Formula & Symmetry & System & Method & ΔH_f (E_F = E_VBM + E_g/2) [eV] \\
\hline
tetragonal Ge2 Mg1 O7 Sr2 & P-42₁m, #113 & F atom occupying an O lattice site (F(O)), site 4e at 0.36 0.86 0.73, in the growth that favours it most & r²SCAN with HSE06 band edges & 0.46 \\
monoclinic Ag1 Au1 Se3 Te1 & P2₁/m, #11 & vacant Ag site (Vac(Ag)), in the growth that favours it most & r²SCAN+rVV10 with HSE06 band edges & 0.57 \\